First-principles data

According to r²SCAN, the (100) surface plane of clinosafflorite (As2Co) (spin polarisation off) has a surface formation energy of 1.1 J/m².